Calculated properties

## Cu2GeNb2Si (space group P4mm, #99)
DFT (r2SCAN) results
electrons per atom (filled shells, Ge 4p): 3.1
band centre from the Fermi level (filled shells, Ge 4p): -4.11 eV
electrons per atom (filled shells, Si 3p): 3.1
band centre from the Fermi level (filled shells, Si 3p): -4.21 eV

## AgSe2Te (space group Pmn21, #31)
r2SCAN+rVV10 results
electrons per atom (filled shells, Se 4p): 4.5
band centre from the Fermi level (filled shells, Se 4p): -2.78 eV

## CuMg2Zn2 (space group Cmc21, #36)
DFT (r2SCAN) results
electrons per atom (filled shells, Cu 3d): 9.8
band centre from the Fermi level (filled shells, Cu 3d): -3.39 eV
electrons per atom (filled shells, Zn 3d): 10
band centre from the Fermi level (filled shells, Zn 3d): -7.70 eV

## Pd4Pt3P2 (space group P-1)
DFT (r2SCAN) results
electrons per atom (filled shells, Pd 4d): 9.2
band centre from the Fermi level (filled shells, Pd 4d): -2.88 eV
electrons per atom (filled shells, Pt 5d): 8.9
band centre from the Fermi level (filled shells, Pt 5d): -3.33 eV
electrons per atom (filled shells, P 3p): 3.4
band centre from the Fermi level (filled shells, P 3p): -5.58 eV

## Cl6Cs3Mo (space group P-31c, #163)
r2SCAN+U+rVV10 results
electrons per atom (filled shells, Cs 5p): 6.0
band centre from the valence band top (filled shells, Cs 5p): -6.81 eV
electrons per atom (filled shells, Mo 4d): 4.5
band centre from the valence band top (filled shells, Mo 4d): -2.28 eV
electrons per atom (filled shells, Cl 3p): 5.6
band centre from the valence band top (filled shells, Cl 3p): -1.83 eV

## B2Bi4O9 (space group P21/c, #14)
DFT (r2SCAN) results
electrons per atom (filled shells, O 2p): 5.0
band centre from the valence band top (filled shells, O 2p): -2.88 eV

## As2Ta5W (space group Immm, #71)
DFT (r2SCAN) results
electrons per atom (filled shells, Ta 5d): 4.0
band centre from the Fermi level (filled shells, Ta 5d): -2.41 eV
electrons per atom (filled shells, W 5d): 4.9
band centre from the Fermi level (filled shells, W 5d): -2.25 eV
electrons per atom (filled shells, As 4s): 1.5
band centre from the Fermi level (filled shells, As 4s): -12.25 eV

## Sr2Cu4AgGe3 (space group P-4m2)
DFT (r2SCAN) results
electrons per atom (filled shells, Cu 3d): 9.7
band centre from the Fermi level (filled shells, Cu 3d): -3.12 eV
electrons per atom (filled shells, Ag 4d): 9.9
band centre from the Fermi level (filled shells, Ag 4d): -5.23 eV
electrons per atom (filled shells, Ge 4s): 1.6
band centre from the Fermi level (filled shells, Ge 4s): -8.52 eV

## V4Ir5Ga (space group P4/mmm)
DFT (r2SCAN) results
electrons per atom (filled shells, Ga 4p): 2.3
band centre from the Fermi level (filled shells, Ga 4p): -5.19 eV

## Co2O5Sr2 (space group Ima2, #46)
r2SCAN+U results
electrons per atom (filled shells, Co 3d): 7.0
band centre from the Fermi level (filled shells, Co 3d): -3.93 eV
electrons per atom (filled shells, O 2p): 5.2
band centre from the Fermi level (filled shells, O 2p): -2.54 eV

## Cl6KPbRb2 (space group P21/c, #14)
r2SCAN+rVV10 results
electrons per atom (filled shells, Rb 4p): 6.0
band centre from the valence band top (filled shells, Rb 4p): -9.40 eV
electrons per atom (filled shells, K 3p): 6.0
band centre from the valence band top (filled shells, K 3p): -12.13 eV
electrons per atom (filled shells, Pb 6s): 1.7
band centre from the valence band top (filled shells, Pb 6s): -6.68 eV

## PtZr6Br15 (space group Im-3m)
r2SCAN+rVV10 results
electrons per atom (filled shells, Pt 5d): 8.6
band centre from the Fermi level (filled shells, Pt 5d): -5.56 eV
electrons per atom (filled shells, Zr 4d): 2.6
band centre from the Fermi level (filled shells, Zr 4d): -4.33 eV
electrons per atom (filled shells, Br 4p): 5.3
band centre from the Fermi level (filled shells, Br 4p): -4.99 eV